Calculated properties

Formula; Space group; Functional; Net magnetic moment [μB/formula unit]
ε-H2Zr; I4/mmm, #139; DFT (r2SCAN); 0.00